Be3ReN4 (space group P-43m); DFT (r2SCAN); density 6.29 g/cm^3
titanite (CaTiSiO<sub>5</sub>) (space group C2/c); DFT (r2SCAN); density 3.54 g/cm^3; decomposition energy ΔE<sub>d</sub> (compound minus competing phases) -28 meV/atom; atomisation energy per atom 6.53 eV per atom [experiment: density 3.5 g/cm³ (titanite)]
LiAlI4 (space group I-4); DFT (LDA); density 4.25 g/cm^3
LiOsB (space group Fddd); DFT (r2SCAN); density 9.40 g/cm^3; decomposition energy ΔE<sub>d</sub> (compound minus competing phases) -6 meV/atom; atomisation energy per atom 5.48 eV per atom; N(E<sub>F</sub>) 0.34 per eV per atom
CsSnI<sub>2</sub>Br (space group Pnma); r2SCAN+rVV10; density 4.51 g/cm^3; decomposition energy ΔE<sub>d</sub> (compound minus competing phases) 12 meV/atom; atomisation energy per atom 2.88 eV per atom
LaSeCl (space group Pnma); r2SCAN+rVV10; density 5.16 g/cm^3; decomposition energy ΔE<sub>d</sub> (compound minus competing phases) 90 meV/atom; atomisation energy per atom 5.27 eV per atom
RbSrBiO<sub>3</sub> (space group P6<sub>3</sub>); DFT (r2SCAN); density 5.87 g/cm^3; decomposition energy ΔE<sub>d</sub> (compound minus competing phases) 30 meV/atom; atomisation energy per atom 4.18 eV per atom
LuOCl (space group R-3m); optB86b-vdW; density 6.85 g/cm^3; decomposition energy ΔE<sub>d</sub> (compound minus competing phases) -101 meV/atom